Calculated properties

MnAu$_{2}$Sn$_{3}$ [P6$_{3}$/mmc] by r²SCAN (remark: the magnetic order is undecided) => net moment 3.76 μB/formula unit
Cd$_{2}$ZnS$_{3}$ [Imm2] by HSE => net moment 0.00 μB/formula unit
MnAlGeO$_{5}$ [Pnnm] by r2SCAN+U => net moment 0.00 μB/formula unit
CrV$_{2}$MoO$_{6}$ [R3] by HSE (remark: doubtful) => net moment 0.00 μB/formula unit
Mo$_{2}$Ni$_{21}$B$_{7}$ [Fm-3m] by r²SCAN (remark: the magnetic order is undecided) => net moment 0.50 μB/formula unit
TaNb [Cmmm] by r2SCAN+rVV10 => net moment 0.00 μB/formula unit
Mn2IrSn [F-43m] by WC (remark: not the ground state) => net moment 7.29 μB/formula unit
Pt$_{2}$SiS$_{6}$ [C2/m] by r2SCAN+rVV10 => net moment 0.00 μB/formula unit
Zr$_{15}$N$_{16}$ [P-1] by r²SCAN => net moment 0.00 μB/formula unit
Y$_{2}$CoRu$_{3}$ [R-3m] by r²SCAN => net moment 0.82 μB/formula unit
MgCdSn$_{2}$P$_{4}$ [I-4] by r2SCAN+rVV10 => net moment 0.00 μB/formula unit
Mn$_{6}$Fe$_{2}$Co$_{3}$Ge [Amm2] by optPBE-vdW (remark: another spin order may be lower) => net moment 22.37 μB/formula unit
MoCo$_{6}$Ti$_{5}$ [Cmmm] by r²SCAN (remark: another spin order may be lower) => net moment 7.39 μB/formula unit
Ni$_{14}$RhGe [Amm2] by r²SCAN => net moment 10.00 μB/formula unit
Rb$_{3}$Ru$_{2}$Br$_{9}$ [R3m] by r²SCAN => net moment 0.00 μB/formula unit
CsMnPO4 [R-3] by r2SCAN+U => net moment 0.00 μB/formula unit
Ba$_{7}$Te$_{5}$Se [Cmcm] by r2SCAN+rVV10 => net moment 1.01 μB/formula unit
Li$_{2}$(BF$_{4}$)F [I4$_{1}$/amd] by r²SCAN => net moment 0.00 μB/formula unit
vacancy-ordered double perovskite Cs$_{2}$WCl$_{6}$ [Fm-3m] by r2SCAN+U+rVV10 => net moment 0.00 μB/formula unit
CdCr$_{2}$GeO$_{6}$ [R3] by GGA-PBEsol (remark: another spin order may be lower) => net moment 6.0 μB/formula unit
IrCo$_{2}$Ag [P4/mmm] by MS2 (remark: another spin order may be lower) => net moment 5.03 μB/formula unit
KHf3TiN5 [R3m] by r²SCAN => net moment 0.00 μB/formula unit
Mn2NF [R-3m] by LAK (remark: not the ground state) => net moment 7.18 μB/formula unit
LaLuO$_{3}$ [R3c] by HSE => net moment 0.00 μB/formula unit